Simulation summary

With r²SCAN, we obtain for LuHO in P21/c a cell volume V of 153.7 Å³ and a number of atoms in the cell of 12.
With r²SCAN, we obtain for Ba4Sc2Cr4HfV2As2O8 in P4/mmm, tetragonal a cell volume V (23 atoms) of 378.1 Å³ and a volume per atom of 16.44 Å³.